Formula; Space group; Theory; Cell volume V (hexagonal axes, Z = 3) [Å³]
Bi2Sn3Sb6; R3m; r²SCAN; 1024